First-principles data

compound & space group & method & remark & result \\
\hline
orthorhombic Ba$_{2}$In$_{2}$O$_{4}$(O$_{2}$) & Amm2 & r2SCAN meta-GGA & - & unit cell volume (20 atoms) 310.0 Å³ \\
DyTcB2 & Pnma & r2SCAN+rVV10 & - & unit cell volume 200.2 Å³; number of formula units Z 4 \\
trigonal In$_{3}$N$_{2}$As & P3m1 & PET-MAD-S 1.6 (machine-learned potential) & - & unit cell volume (6 atoms) 115.3 Å³ \\
monoclinic BiFeO$_{3}$ & C2/m & PET-OMat-S (machine-learned potential) & not the ground state & unit cell volume (60 atoms) 763.5 Å³ \\
tetragonal LiZnH$_{2}$ & P4/mmm & PET-OMAD-S (machine-learned potential) & - & unit cell volume (4 atoms) 35.84 Å³ \\
rhombohedral BaB$_{2}$SiO$_{6}$ & R$\bar{3}$ & GGA-PBEsol & - & unit cell volume (hexagonal axes, Z = 3) 328.8 Å³ \\
tetragonal Re$_{5}$RuAlSi$_{3}$ & P4mm & r2SCAN meta-GGA & - & unit cell volume (Z = 1) 133.5 Å³; volume per atom 13.35 Å³ \\
tetragonal AgBSe$_{2}$ & I$\bar{4}$2d & GGA-PBEsol & - & unit cell volume 298.0 Å³; number of formula units Z 4 \\
AlWCN & P3m1 & GGA-PBE & - & unit cell volume 48.02 Å³; number of atoms in the cell 4 \\
monoclinic Gd$_{2}$Ge$_{2}$WSiO$_{12}$ & C2 & PBE+U & - & unit cell volume (Z = 2) 432.7 Å³ \\
AlGaTeSe4 & I-4 & sX-LDA & - & unit cell volume (Z = 2) 346.7 Å³ \\
orthorhombic Pd$_{4}$InGe & Pnma & r2SCAN meta-GGA & - & unit cell volume 385.4 Å³; number of formula units Z 4; volume per atom 16.06 Å³ \\
trigonal SrZn$_{2}$F$_{6}$ & P$\bar{3}$1m & PET-MAD-S 1.6 (machine-learned potential) & - & unit cell volume 127.6 Å³; number of atoms in the cell 9; volume per atom 14.18 Å³ \\
orthorhombic In$_{2}$Al$_{3}$PAs$_{4}$ & Imm2 & MACE-MPA-0+D3(BJ) (machine-learned potential) & - & unit cell volume 486.8 Å³; number of formula units Z 2 \\
GdY3Au4 & Im-3m & r2SCAN meta-GGA & - & unit cell volume 371.2 Å³; number of formula units Z 2; volume per atom 23.20 Å³ \\
rhombohedral Na$_{2}$TaVO$_{6}$ & R3 & r2SCAN meta-GGA & - & unit cell volume (hexagonal axes, 30 atoms) 335.7 Å³; volume per atom 11.19 Å³ \\
ThSi2-type BaGe$_{2}$ & - & r2SCAN meta-GGA & - & unit cell volume (Z = 4) 338.3 Å³ \\
MoPd6Sn & P4/mmm & r2SCAN meta-GGA & - & unit cell volume 124.2 Å³; number of formula units Z 1 \\
Ru2Si & Pnma & GGA-PBEsol & - & unit cell volume 154.4 Å³; number of atoms in the cell 12 \\
In3Ga2As2Sb3 & R3m & r2SCAN meta-GGA & - & unit cell volume (hexagonal axes) 907.1 Å³; number of formula units Z 3 \\
tetragonal InAl$_{4}$PSb$_{4}$ & I$\bar{4}$ & MACE-MPA-0+D3(BJ) (machine-learned potential) & - & unit cell volume (20 atoms) 552.2 Å³ \\
tetragonal FeSbO$_{4}$ & P$\bar{4}$2$_{1}$m & HSE06 hybrid DFT & - & unit cell volume 131.9 Å³; number of formula units Z 2 \\
Ti5Ir6Al & Immm & r2SCAN+rVV10 & - & unit cell volume 348.2 Å³; number of atoms in the cell 24 \\
monoclinic Sc$_{2}$ZrAs$_{2}$Se$_{2}$ & P2$_{1}$/m & r2SCAN+rVV10 & - & unit cell volume 321.0 Å³; number of atoms in the cell 14 \\